DFT results

r2SCAN+rVV10 run on Ba2Cu2Al (R-3m) finished: net magnetisation = 0.35 μB per formula unit
r2SCAN run on Re7Os2B3 (P-6m2) finished: net magnetisation = 0.00 μB per formula unit
HSE06 run on LiMgNiZn3 (P3m1) finished: net magnetisation = 0.00 μB per formula unit
r2SCAN+rVV10 run on MoGa15Ge4Sb8Te4 (P1) finished: net magnetisation = 0.00 μB per formula unit
r2SCAN run on InGa2AlO6 (C2/c) finished: net magnetisation = 0.00 μB per formula unit
r2SCAN run on Ni4Se3S (Pmn21) finished: net magnetisation = 0.00 μB per formula unit
optB86b-vdW run on YBCO (Ba2YCu3O7) finished: net magnetisation = 0.00 μB per formula unit
r2SCAN run on Sr2Bi3Nb3O14 (P-1) finished: net magnetisation = 0.00 μB per formula unit
r2SCAN run on CaZn2As2 (P-3m1) finished: net magnetisation = 0.00 μB per formula unit
r2SCAN+rVV10 run on Li3InO3 (R-3) finished: net magnetisation = 0.00 μB per formula unit
r2SCAN run on Ta3Fe5 (R32) (remark: another spin order may be lower) finished: net magnetisation = 8.70 μB per formula unit
HSE06 run on Sr7Ti12SnO32 (Cm) finished: net magnetisation = 0.00 μB per formula unit
r2SCAN run on TiFe12 (I4/mmm) finished: net magnetisation = 29.98 μB per formula unit
r2SCAN run on Sr4OI3Br3 (P63mc) finished: net magnetisation = 0.00 μB per formula unit
r2SCAN run on BaPbHgF6 (P-6) finished: net magnetisation = 0.00 μB per formula unit
optB86b-vdW run on MnRu5Ga4 (P4/mmm) (remark: other calculations of this phase find no net moment) finished: net magnetisation = 2.16 μB per formula unit